First-principles data

BrCl5Gd3 (space group P-3m1); r²SCAN+rVV10; unit cell volume 477.5 Å³; number of atoms in the cell 18; volume per atom 26.53 Å³
Pt-Sn compound Pt5Sn (space group P-1); PET-OMat-S (machine-learned potential); unit cell volume (Z = 1) 98.11 Å³
Ba2IrO4 (space group I4/mmm); DFT-LDA; unit cell volume (14 atoms) 205.1 Å³; volume per atom 14.65 Å³
SrMoO3 (strontium molybdenum trioxide) (space group C2/m); HISS; unit cell volume 244.2 Å³; number of formula units Z 4
iron nickel silicide (FeNiSi2) (space group P2_1); r2SCAN meta-GGA; unit cell volume 86.08 Å³; number of formula units Z 2
epsilon-FeSi-type nickel monosilicide; MACE-MPA-0 (machine-learned potential); unit cell volume 89.62 Å³; number of formula units Z 4
calcium gallium oxide (Ca3GaO) (space group Pm-3m); r2SCAN meta-GGA; unit cell volume 108.7 Å³; number of atoms in the cell 5; volume per atom 21.74 Å³
TaP2 (tantalum diphosphide) (space group P6/mmm); GGA-PBEsol; unit cell volume 42.89 Å³; number of formula units Z 1
LiNbO3-type zinc metagermanate; MACE-MPA-0 (machine-learned potential); unit cell volume (hexagonal axes) 298.3 Å³; number of formula units Z 6; volume per atom 9.942 Å³
rhodium antimonide (Rh5Sb3) (space group Cmmm); r2SCAN meta-GGA; unit cell volume (16 atoms) 262.5 Å³
Zr-Pd-Sn compound Zr26Pd27Sn27 (space group F-43m); r2SCAN meta-GGA; unit cell volume (Z = 4) 6934 Å³
Hf-Nb-Mo compound HfNb2Mo (space group Immm); GGA-PBEsol; unit cell volume (8 atoms) 141.5 Å³
K2MoI4Cl2 (space group C2/m); r²SCAN+U+rVV10; unit cell volume 619.2 Å³; number of formula units Z 2
Ni-Ir-In-Sn compound Ni5IrIn3Sn3 (space group Pmm2); r2SCAN meta-GGA; unit cell volume (12 atoms) 210.1 Å³
C54 TiGe2 (space group Fddd); MACE-MPA-0 (machine-learned potential); unit cell volume (Z = 8) 385.1 Å³
SrLaMn2O6 (half-doped lanthanum strontium manganite) (space group Imm2); r²SCAN+U; unit cell volume (Z = 2) 230.4 Å³; volume per atom 11.52 Å³
B2HgN8Si8 (space group P-3m1); r²SCAN+D3(BJ); unit cell volume 355.6 Å³; number of atoms in the cell 19; volume per atom 18.72 Å³
Mg12Cd4Te15S (space group R3m); HSEsol; unit cell volume (hexagonal axes) 3130 Å³; number of formula units Z 3
Al3AsBP3 (space group Pmm2); PET-OMAD-S (machine-learned potential); unit cell volume 148.3 Å³; number of atoms in the cell 8
1T-titanium(IV) selenide; rev-vdW-DF2; unit cell volume 64.60 Å³; number of formula units Z 1; volume per atom 21.53 Å³
hexagonal dinickel silicide; GGA-PBEsol; unit cell volume (Z = 2) 63.72 Å³
Fe-Pd-Al compound Fe2Pd2Al (space group R-3m); PET-OMat-S (machine-learned potential); unit cell volume (hexagonal axes, Z = 3) 205.2 Å³; volume per atom 13.68 Å³
VNiGa2 (space group P4/mmm); r2SCAN meta-GGA; unit cell volume 51.36 Å³; number of formula units Z 1; volume per atom 12.84 Å³
Ti3CoNi4Si4 (space group Pm); r2SCAN meta-GGA; unit cell volume 149.3 Å³; number of atoms in the cell 12; volume per atom 12.44 Å³
potassium indium bromide (KIn2Br3) (space group Immm); GGA-PBEsol; unit cell volume (Z = 2) 415.5 Å³
hafnium molybdenum titanium nitride (HfMo2TiN2) (space group Pm); SevenNet-l3i5 (machine-learned potential); unit cell volume 76.99 Å³; number of formula units Z 1; volume per atom 12.83 Å³
Sr2PdCuAs2 (space group P-6m2); PET-MAD-S 1.6 (machine-learned potential); unit cell volume 138.4 Å³; number of atoms in the cell 6
Pd5B (space group P21/c); r2SCAN meta-GGA; unit cell volume 332.2 Å³; number of formula units Z 4
La6Bi3PTe2 (space group C2/m); HSE12; unit cell volume 815.1 Å³; number of formula units Z 2; volume per atom 33.96 Å³
FeZr4Se8 (space group C2/m); r2SCAN meta-GGA; unit cell volume 610.7 Å³; number of atoms in the cell 26; volume per atom 23.49 Å³
Mo4ZnInC2 (space group P-6m2); r²SCAN+rVV10; unit cell volume 110.1 Å³; number of atoms in the cell 8; volume per atom 13.76 Å³
Cl4FIn2V (space group P4/mmm); GGA-PBEsol; unit cell volume (Z = 1) 200.1 Å³; volume per atom 25.01 Å³